Calculated properties

trigonal BaSi2 (P-3m1), under an applied pressure of 0.5 GPa | PET-OMAD-S (machine-learned potential) | lowest zone-center optical phonon frequency (negative if imaginary) 142.5 1/cm | isotropically averaged linear thermal expansion coefficient (TEC) at 300 K 9.867 10⁻⁶/K | in-plane (⊥ c) coefficient of linear thermal expansion at 300 K 9.371 10⁻⁶/K | α_c at 300 K 10.86 10⁻⁶/K | thermodynamic Grüneisen parameter γ_th at 300 K 0.999 | heat capacity C_p at 300 K 68.79 J/(mol K) [measured: BaSi2 (Pnma) at ambient pressure: linear thermal expansion coefficient = 8.2 10⁻⁶/K (293 to 923 K)]
Fe17Y2N3 (P63/mmc) | r2SCAN meta-GGA | distance to the convex hull 114 meV/atom | cohesive energy E_c 4.90 eV atom⁻¹ | density of states at the Fermi level 0.41 per eV per atom | γ_band 21.3 mJ/(mol K²) | ρ_calc 7.09 g/cm³
Sc4CaS6 (Cmcm) | r2SCAN meta-GGA | distance to the convex hull 36 meV/atom | cohesive energy E_c 5.49 eV atom⁻¹ | density of states at the Fermi level 0.38 per eV per atom | γ_band 9.8 mJ/(mol K²) | ρ_calc 3.17 g/cm³
Ti2MnB2 (P4/mbm) | r2SCAN meta-GGA | distance to the convex hull 0.0 meV/atom | cohesive energy E_c 5.74 eV atom⁻¹ | density of states at the Fermi level 0.26 per eV per atom | γ_band 3.05 mJ/(mol K²) | ρ_calc 5.54 g/cm³
Rh2MnTi (P4/mmm) | r2SCAN meta-GGA | distance to the convex hull 7 meV/atom | cohesive energy E_c 5.45 eV atom⁻¹ | density of states at the Fermi level 0.21 per eV per atom | γ_band 1.96 mJ/(mol K²) | ρ_calc 8.85 g/cm³
mullite-type Mn2BiO5 | r2SCAN+U | C_V at 50 K 22.4 J/(mol K) | C_V at 100 K 58.4 J/(mol K) | C_V at 200 K 118.4 J/(mol K) | C_V at 298 K 152.0 J/(mol K) | C_V at 600 K 185.6 J/(mol K) | C_V at 1000 K 194.4 J/(mol K)
Ga12Mo (Im-3) | PBEsol+DMFT | Sommerfeld constant 6.36 mJ/(mol K²)
Zr5Te6 (P-3m1) | r2SCAN+rVV10 | C_V at 50 K 104 J/(mol K) | C_V at 100 K 200 J/(mol K) | C_V at 200 K 252 J/(mol K) | C_V at 298 K 264 J/(mol K) | C_V at 600 K 272 J/(mol K) | C_V at 1000 K 274 J/(mol K)